DFT results

DFT-PBE gives Ag in Fm-3m a volume of the unit cell of 71.32 Å³ and a number of atoms in the cell of 4.
WC gives Sr2RuS4 in I4/mmm a unit cell volume of 314.3 Å³, a number of atoms in the cell of 14 and a volume per atom of 22.45 Å³.
DFT-r2SCAN predicts that Sr5LaAlHf3Ge2O18 in P21/m has a cell volume V (Z = 2) of 736.8 Å³.
DFT-r2SCAN gives RuRhCaO6 in P-31c a unit cell volume (18 atoms) of 226.8 Å³.
PBE+U gives MnBaOF4 in Fdd2 a cell volume V (112 atoms) of 1642 Å³.
DFT-r2SCAN predicts that FeB-type thorium monosilicide has a volume of the unit cell of 195.1 Å³, a number of formula units Z of 4 and a volume per atom of 24.39 Å³.
r2SCAN+rVV10 gives PbGeS3 in Cmc21 a unit cell volume (Z = 4) of 510.4 Å³.
DFT-PBEsol gives Cs3TlF6 in Fm-3m a volume of the conventional unit cell of 950.4 Å³ and a number of atoms in the cell of 40.
DFT-r2SCAN predicts that AgRbO2 in Cmcm has a unit cell volume (Z = 4) of 338.7 Å³.
DFT-r2SCAN predicts that CaMgS2 in R-3m has a unit cell volume (hexagonal axes, 12 atoms) of 243.0 Å³.
DFT-PBE gives ZnNaKTe2 in C2/m a unit cell volume (20 atoms) of 668.4 Å³.
DFT-r2SCAN gives Si2GeC in P-4m2 a unit cell volume (Z = 1) of 60.27 Å³.
r2SCAN+rVV10 predicts that indium(II) telluride (InTe) in C2/m has a cell volume (24 atoms) of 851.5 Å³.
PET-OMat-S (machine-learned potential) gives MoNbN2 in P-3m1 a unit cell volume (Z = 1) of 42.26 Å³ and a volume per atom of 10.57 Å³.
r2SCAN+rVV10 predicts that AgRbCs2I4 in I-42m has a unit cell volume of 688.8 Å³, a number of formula units Z of 2 and a volume per atom of 43.05 Å³.
DFT-PBEsol predicts that ZrLiCsF6 in P-31c has a cell volume (18 atoms) of 331.3 Å³.
DFT-r2SCAN gives Ag2ZnScF7 in Imm2 a volume of the conventional unit cell of 615.1 Å³, a number of formula units Z of 4 and a volume per atom of 13.98 Å³.
DFT-r2SCAN gives niobium(IV) carbide (NbC) in P6_3/mmc a unit cell volume (4 atoms) of 44.76 Å³.
PET-OMat-S (machine-learned potential) predicts that Mn4Hg3S3Te4 in R3m has a unit-cell volume (hexagonal axes, Z = 3) of 1240 Å³.
B3LYP predicts that Nb2K3AsSe11 in Cc (remark: it relaxed far from the starting structure) has a volume of the conventional unit cell (68 atoms) of 2203 Å³.
vdW-DF3-opt2 gives MoCeO4Cl in Pc a unit cell volume of 425.6 Å³ and a number of formula units Z of 4.
optB88-vdW predicts that NbWMo2Si8 in Pmmm has a conventional cell volume (Z = 1) of 169.5 Å³ and a volume per atom of 14.12 Å³.
DFT-r2SCAN predicts that Sn3AgCe5 in P6_3/mcm has a conventional cell volume of 533.9 Å³ and a number of atoms in the cell of 18.
DFT-r2SCAN gives HgInF3 in Pm-3m a volume of the conventional unit cell (Z = 1) of 93.44 Å³.
MACE-MPA-0 (machine-learned potential) gives AgCuLa2Ca2P4 in Cm a volume of the unit cell (20 atoms) of 492.4 Å³.
DFT-r2SCAN gives TbTeF in P213 a unit cell volume of 270.5 Å³ and a number of formula units Z of 4.
DFT-r2SCAN gives Sn2Ag2Sr in I4/mmm a unit cell volume of 258.2 Å³, a number of atoms in the cell of 10 and a volume per atom of 25.82 Å³.
r2SCAN+rVV10 predicts that BaGe3P2S4 in P1 has a unit cell volume (10 atoms) of 233.6 Å³.
r2SCAN+U gives IrCoO4 in Cmmm a unit cell volume (Z = 2) of 125.0 Å³.
DFT-PBEsol gives NaSr4O4F in I4/m a unit cell volume (Z = 2) of 328.2 Å³.
DFT-PBEsol gives ReWTa4 in P4/mmm a conventional cell volume (Z = 1) of 100.1 Å³.
DFT-r2SCAN gives WCo2 in Cmcm a unit cell volume (12 atoms) of 142.5 Å³.